| formula | symmetry | theory | elastic stiffness constant C44 [GPa] | elastic stiffness constant C55 [GPa] | elastic stiffness constant C66 [GPa] | elastic stiffness constant C15 [GPa] | elastic stiffness constant C25 [GPa] | elastic stiffness constant C35 [GPa] |
|---|---|---|---|---|---|---|---|---|
| monoclinic Sr3Si8P14 | P2_1/c | r²SCAN | 44.6 | 30.8 | 37.7 | -3.4 | -6.6 | -1.8 |